First-principles data

orthorhombic TiTaCo4Ni2 (Pmm2, orthorhombic) by PET-OMat-S (machine-learned potential) -> bulk modulus 211 GPa
monoclinic Pb10O4(BO3)3I3 (Cc, monoclinic) by r2SCAN + SOC -> valence spin splitting 15 meV, conduction spin splitting 9 meV, conduction spin splitting coefficient α 0.20 eV Å
tetragonal Cs2AgTlCl5F (I4mm, tetragonal) by SevenNet-l3i5+D3(BJ) (machine-learned potential) (remark: doubtful: the cell and its end members may not have kept one structure) -> energy of mixing from Cs2AgTlF6 and Cs2AgTlCl6 in the Fm-3m structure 18.43 meV/atom
BaCaTi2O6 (Pmm2) by r2SCAN -> volume 12.4 Å³ per atom
triclinic Cs2Sb2SeTe3 (P1, triclinic) by PBEsol -> lowest optical phonon at the zone centre (negative if imaginary) 21.52 cm⁻¹, mean electronic relative permittivity 7.146, long-wavelength refractive index (mean over directions) 2.673
trigonal Ho3O2Se (P-3m1, trigonal), spin-orbit: if heavy by anisotropic Eliashberg theory in r2SCAN -> superconducting temperature by anisotropic Eliashberg theory in r2SCAN, with any correction for spin-orbit coupling 7.1 K
monoclinic Pd8ZnSb2 (C2/m, monoclinic) by r2SCAN -> energy of formation -0.39 eV per atom
IrSBr (Pmmn) by r2SCAN+rVV10 -> energy above hull 25 meV/atom, cohesive energy 4.49 eV/atom, density 7.67 g/cm³, formation energy with spin-orbit coupling -0.431 eV/atom